Simulation summary

Formula; Space group; Theory; States at the Fermi level per eV per atom of its element (Y 4d); States at the Fermi level per eV per atom of its element (Sc 3d); States at the Fermi level per eV per atom of its element (Cu 3d)
Y3ScCu4; No. 123; r²SCAN; 0.71; 0.81; 0.092